The (01-12) facet of Zn2Ni3SbO8 (R-3m, rhombohedral) (slab: large) was studied in learned potential, on a structure that it relaxed and DFT didn't, where its adsorption energy of OH predicted by a machine-learned interatomic potential on its own optimized structure, with no DFT optimization equals 1.44 eV, its adsorption energy of OOH predicted by a machine-learned interatomic potential on its own optimized structure, with no DFT optimization equals 4.25 eV and its ΔE_ads(OH) − ΔE_ads(OOH) predicted by a machine-learning force field (MLFF) on a structure relaxed by the MLFF rather than DFT equals -2.81 eV.